Simulation summary

With PET-MAD-S 1.6 (machine-learned potential), we obtain for Sc5C3N in P6_3mc, #186 a conventional cell volume (18 atoms) of 280.4 Å³. Calculations on Cu5Al3 intermetallic in P3m1, #156 with DFT (LDA) yield a conventional cell volume (Z = 1) of 99.90 Å³. With r2SCAN+rVV10, we obtain for C12H13NOS in P21 a conventional cell volume of 525.8 Å³ and a number of formula units Z of 2. Calculations on RaNi4O8 in R-3m with r2SCAN+U yield a conventional cell volume (hexagonal axes) of 548.3 Å³ and a number of formula units Z of 3. Calculations on Sr2CoSe4 in P21/c with DFT (r2SCAN) yield a conventional cell volume (Z = 4) of 725.8 Å³. Calculations on Na2MnO3 in C2/m with DFT-PBE yield a conventional cell volume of 256.1 Å³ and a number of atoms in the cell of 24. Calculations on RbGdSeS in P2/m, #10 with MACE-MPA-0 (machine-learned potential) yield a conventional cell volume of 243.4 Å³, a number of formula units Z of 2 and a volume per atom of 30.43 Å³. Calculations on Y8SiTe4S3 in R-3m, #166 with r2SCAN+rVV10 yield a conventional cell volume (hexagonal axes, Z = 3) of 1216 Å³. Calculations on Y2MnFe3Ge4 in C222 with DFT-PBEsol yield a conventional cell volume of 313.6 Å³ and a number of formula units Z of 2. Calculations on SrWO4 (strontium tungsten oxide) in I4_1/amd, #141 with LAK yield a conventional cell volume (24 atoms) of 411.5 Å³ and a volume per atom of 17.15 Å³. With r2SCAN+rVV10, we obtain for Cd6Si2As5Cl5 in C2, #5 a conventional cell volume of 899.3 Å³ and a number of formula units Z of 2. Calculations on Mg4Sn2STe5 in P3m1 with hybrid DFT (HSE06) yield a conventional cell volume of 321.9 Å³ and a number of atoms in the cell of 12. With r2SCAN+rVV10, we obtain for MgMn2Te3 (magnesium manganese telluride) in P6_3/mcm, #193 a conventional cell volume of 297.6 Å³ and a number of formula units Z of 2. Calculations on SrCuN in Pnma with DFT (r2SCAN) yield a conventional cell volume (36 atoms) of 638.6 Å³. Calculations on TiNiAgAl in F-43m with PET-OMat-S (machine-learned potential) yield a conventional cell volume (16 atoms) of 234.8 Å³. Calculations on CuAgCr2Ti2S8 in Imm2, #44 with DFT (r2SCAN) yield a conventional cell volume of 513.8 Å³, a number of formula units Z of 2 and a volume per atom of 18.35 Å³. With hybrid DFT (HSE06), we obtain for BeCdZnS3 (beryllium cadmium zinc sulfide) in Cm, #8 a conventional cell volume (12 atoms) of 236.5 Å³. With DFT (r2SCAN), we obtain for Cd3STe2 in Imm2, #44 a conventional cell volume of 379.5 Å³, a number of atoms in the cell of 12 and a volume per atom of 31.63 Å³. Calculations on Mg2Pb5Se2Te5 in R3m, #160 with DFT-PBEsol yield a conventional cell volume (hexagonal axes) of 1618 Å³, a number of formula units Z of 3 and a volume per atom of 38.53 Å³. Calculations on rock-salt MgS with revPBE yield a conventional cell volume of 146.3 Å³, a number of atoms in the cell of 8 and a volume per atom of 18.29 Å³. Calculations on Ni2Pd4Te (nickel palladium telluride) in P4/mmm, #123 with DFT-PBEsol yield a conventional cell volume of 107.5 Å³, a number of atoms in the cell of 7 and a volume per atom of 15.35 Å³. Calculations on TiWMoC2 (titanium tungsten molybdenum carbide) in R3m, #160 with PET-OMat-S (machine-learned potential) yield a conventional cell volume (hexagonal axes, 15 atoms) of 177.5 Å³. With DFT-PBEsol, we obtain for BaCdO2 (barium cadmium oxide) in P3_121, #152 a conventional cell volume (Z = 3) of 230.0 Å³ and a volume per atom of 19.16 Å³. Calculations on ScTaO4 (scandium tantalum oxide) in C2/c, #15 with PET-OMAD-S (machine-learned potential) yield a conventional cell volume (24 atoms) of 261.1 Å³. Calculations on BaEuZn2Si2 (barium europium zinc silicide) in P-3m1, #164 with DFT (r2SCAN) yield a conventional cell volume of 146.2 Å³ and a number of formula units Z of 1. Calculations on Na6CdCl8 (sodium cadmium chloride) in Fm-3m, #225 with PET-OMAD-S (machine-learned potential) yield a conventional cell volume of 1413 Å³, a number of atoms in the cell of 60 and a volume per atom of 23.56 Å³. Calculations on B2 RuAl with revPBE yield a conventional cell volume (2 atoms) of 27.38 Å³ and a volume per atom of 13.69 Å³. Calculations on Sc4ZrIn intermetallic in Pmmm, #47 with DFT (r2SCAN) yield a conventional cell volume (6 atoms) of 141.8 Å³ and a volume per atom of 23.64 Å³. With DFT (r2SCAN), we obtain for VPd3Cu2 intermetallic in P4/mmm, #123 a conventional cell volume (Z = 1) of 80.82 Å³. Calculations on SrLaAgGe (strontium lanthanum silver germanide) in F-43m, #216 with hybrid DFT (HSE06) yield a conventional cell volume of 446.3 Å³ and a number of atoms in the cell of 16. With PET-MAD-S 1.6+D3(BJ) (machine-learned potential), we obtain for ordered Na0.5Li1.5S in P-4m2, #115 a conventional cell volume of 101.5 Å³ and a number of atoms in the cell of 6. Calculations on Ta8NiPt3 intermetallic in P422, #89 with DFT-PBEsol yield a conventional cell volume (Z = 1) of 201.5 Å³ and a volume per atom of 16.79 Å³.